Simulation summary

tetragonal As2 Cu1 In3 Te2 in P-4m2, No. 115 by r²SCAN+rVV10 -> bulk over shear modulus 2.26, longitudinal sound speed 3.90 km/s, transverse sound speed 2.06 km/s, mean sound speed 2.30 km/s, Debye temperature 223 K, minimum lattice thermal conductivity 0.47 W/(m K)
tetragonal Al1 Mg2 Zn2 in P4/mbm, No. 127 by r²SCAN (remark: metallic, and in good metals electrons carry most of the heat) -> bulk over shear modulus 2.01, longitudinal sound speed 5.22 km/s, transverse sound speed 2.85 km/s, mean sound speed 3.18 km/s, Debye temperature 361 K, minimum lattice thermal conductivity 0.88 W/(m K)